Simulation summary

Calculations on I4/mmm ZrH2(101) on Fm-3m Cu(111) with r2SCAN+rVV10 yield an interfacial work of separation of 2.52 J m-2, a minimum distance across the interface d_min of 1.88 Å and a contact potential difference Φ(ZrH₂) − Φ(Cu) of -1.05 eV.
With r2SCAN, we obtain for orthorhombic Sn₃SbAs₄ (Cmmm) an absorptive part ε_2 of the interband dielectric function averaged from 800 to 2500 nm of 28.
With PBEsol, we obtain for monoclinic Lu₂AlGaN₄ (C2/m) a bulk elastic modulus of 206 GPa.
With band alignment in G0W0 (on r2SCAN's bands), we obtain for the (01-11) surface of MgBe2N2 (P-3m1) an E_vac − E_VBM (G0W0, lowest-energy surface) of 5.36 eV and an E_vac − E_CBM (G0W0, most stable face) of -0.87 eV.
With DD-RSH-CAM, we obtain for O vacancy in Sr2GeO4 (P21/c) (site 4e at 0.33 0.75 0.31) (remark: further charges may be stable) a Franck–Condon relaxation energy on hole trapping by the 0 charge state of 1.22 eV, a mean phonon energy of the q → q + 1 hole-capture transition with q = 0 of 55 meV, a lower bound on the Huang–Rhys factor S for hole capture in charge state 0 of 22.4, a classical hole capture barrier from the configuration coordinate diagram (initial charge 0) of 1.43 eV and a luminescence peak if a centre of charge 0 captures a hole radiatively of 2.65 eV.
Calculations on Mo2SeS3 (P3m1) with r2SCAN+rVV10 yield a root-mean-square displacement of Mo along one axis at 0 K of 0.031 Å, a root-mean-square displacement of Se along one axis at 0 K of 0.037 Å and a root-mean-square displacement of S along one axis at 0 K of 0.045 Å.
Calculations on orthorhombic Sr₄AgAuN₂ (Amm2) with r2SCAN yield a DOS at E_F with SOC of 0.05 per eV per atom.
With r2SCAN, we obtain for tetragonal MgGeAs₂ (I4̄2d) a maximum phonon frequency of 322 cm-1, a highest zone-center longitudinal optical phonon frequency of 322 cm-1, an average phonon frequency of 190 cm-1, a Debye temperature Θ_D based on the mean phonon frequency ⟨ω⟩ of 365 K, a maximum phonon gap of 30 cm-1 and a ZPVE of 35.4 meV per atom.